| formula | symmetry | method | result |
|---|---|---|---|
| GdScO3 (gadolinium scandium oxide) | R-3 | r²SCAN | per-axis rms displacement of Gd atoms from equilibrium at 0 K 0.032 Å; per-axis rms displacement of Sc atoms from equilibrium at 0 K 0.040 Å; per-axis rms displacement of O atoms from equilibrium at 0 K 0.056 Å |
| AgIn3As2S2 | P-4m2 | r2SCAN+rVV10 | per-axis rms displacement of Ag atoms from equilibrium at 0 K 0.058 Å; per-axis rms displacement of In atoms from equilibrium at 0 K 0.043 Å; per-axis rms displacement of As atoms from equilibrium at 0 K 0.043 Å; per-axis rms displacement of S atoms from equilibrium at 0 K 0.055 Å |
| Cd4SeS3 | R3m | r2SCAN+rVV10 | per-axis rms displacement of Cd atoms from equilibrium at 0 K 0.048 Å; per-axis rms displacement of Se atoms from equilibrium at 0 K 0.046 Å; per-axis rms displacement of S atoms from equilibrium at 0 K 0.054 Å |
| Ca2Mo3O8 | P63mc | r2SCAN+U | per-axis rms displacement of Ca atoms from equilibrium at 0 K 0.048 Å; per-axis rms displacement of Mo atoms from equilibrium at 0 K 0.034 Å; per-axis rms displacement of O atoms from equilibrium at 0 K 0.056 Å |